Computed values

At the r²SCAN (on a learned potential's structures, which DFT didn't relax again where its forces were small, with any size correction from that potential's own relaxations) level, trirutile magnesium bismuthate (ion: O, by: vacancy, charge: 0, directions: 1) (remark: here with no correction for the supercell's size) shows an energy barrier ΔE_mig for O migration by the vacancy mechanism (uncharged cell, easiest route) of 1.33 eV.